{"compound": "cubic Laves phase SrIr₂", "method": "DFT-PBEsol", "conventional cell volume [Å³]": 447.3, "number of atoms in the cell": 24}
{"compound": "Hf3Fe4In", "space_group": "C2/m", "method": "PET-OMat-S (machine-learned potential)", "conventional cell volume [Å³]": 242.9, "number of formula units Z": 2}